{"compound": "ZnHg₃S₄", "space_group": "P-43m", "method": "PET-OMat-S (machine-learned potential)", "volume of the conventional unit cell [Å³]": 200.8, "number of atoms in the cell": 8}
{"compound": "Zr₄Se₂TeS₅", "space_group": "Cm", "method": "optB88-vdW", "volume of the conventional unit cell [Å³]": 599.2, "number of atoms in the cell": 24}
{"compound": "Na3Y2MnS6", "space_group": "C2/m", "method": "DFT-r2SCAN", "volume of the conventional unit cell [Å³]": 512.9, "number of atoms in the cell": 24}
{"compound": "Cu₃VS₃", "space_group": "Cm", "method": "r2SCAN+rVV10", "volume of the conventional unit cell (Z = 22) [Å³]": 2730}
{"compound": "NaNi2O4", "space_group": "P21/m", "method": "DFT-r2SCAN", "volume of the conventional unit cell [Å³]": 153.2, "number of atoms in the cell": 14}
{"compound": "KAg₂AsCl₆", "space_group": "R-3", "method": "PET-MAD-S 1.6 (machine-learned potential)", "volume of the conventional unit cell (hexagonal axes) [Å³]": 863.5, "number of formula units Z": 3}
{"compound": "W₄Mn", "space_group": "I4/m", "method": "DFT-PBEsol", "volume of the conventional unit cell (10 atoms) [Å³]": 148.2, "volume per atom [Å³]": 14.82}
{"compound": "Ti₄CuAl₅", "space_group": "P4/mmm", "method": "DFT-r2SCAN", "volume of the conventional unit cell (10 atoms) [Å³]": 154.3}